Simulation summary

Within MACE-MPA-0 (machine-learned potential), Mg3Nd [Fm-3m] is found to have a volume of the conventional unit cell of 403.2 Å³ and a number of atoms in the cell of 16.
tetragonal CuZr₂ [No. 140] was studied in r2SCAN meta-GGA, where its volume of the unit cell equals 228.0 Å³ and its number of atoms in the cell equals 12.
orthorhombic Al₂Co₂IrMn₂Pd [No. 74] was studied in SevenNet-l3i5 (machine-learned potential), where its unit cell volume equals 422.3 Å³ and its number of atoms in the cell equals 32.
Within SevenNet-l3i5 (machine-learned potential), orthorhombic Mg₂N₄SiTi [No. 26] is found to have a unit cell volume of 186.8 Å³ and a number of formula units Z of 2.
Within r2SCAN meta-GGA, monoclinic Cs₄IrO₄ [No. 12] is found to have a volume of the unit cell of 447.0 Å³, a number of atoms in the cell of 18 and a volume per atom of 24.83 Å³.
Within HISS+SOC, tetragonal IrMoZn [No. 99] is found to have a volume of the conventional unit cell (Z = 2) of 85.40 Å³.
Within r2SCAN meta-GGA, cubic Mn₂Si [No. 225] is found to have a volume of the unit cell (Z = 4) of 198.0 Å³.
rhombohedral germanium selenide was studied in PET-OMAD-S (machine-learned potential), where its cell volume (hexagonal axes, Z = 3) equals 132.0 Å³.
Within r2SCAN meta-GGA, hexagonal CaHf₂N₄Zn [No. 186] is found to have a unit cell volume (Z = 2) of 201.4 Å³ and a volume per atom of 12.59 Å³.
Within vdW-DF3-opt2, MgZn2-type Os₂Sc is found to have a unit cell volume of 197.9 Å³ and a number of atoms in the cell of 12.
orthorhombic Ga₂MgN₄Sn [No. 25] was studied in r2SCAN meta-GGA, where its conventional cell volume (Z = 1) equals 101.5 Å³.
Within DFT (PBE), tetragonal Ag₂Lu [No. 139] is found to have a unit cell volume of 124.1 Å³ and a number of formula units Z of 2.
rhombohedral O₂SnV [No. 166] was studied in MACE-MPA-0 (machine-learned potential), where its volume of the conventional unit cell (hexagonal axes) equals 169.4 Å³ and its number of formula units Z equals 3.
Within r2SCAN+rVV10, monoclinic Hg₃SeTe₂ [No. 9] is found to have a volume of the conventional unit cell of 785.5 Å³, a number of atoms in the cell of 24 and a volume per atom of 32.73 Å³.
Within TM, rhombohedral BaCdNi₂ [No. 166] is found to have a cell volume V (hexagonal axes, Z = 3) of 268.8 Å³.
Within PBE+U, NaVSe2O8 [C2/m] is found to have a volume of the unit cell of 346.8 Å³ and a number of atoms in the cell of 24.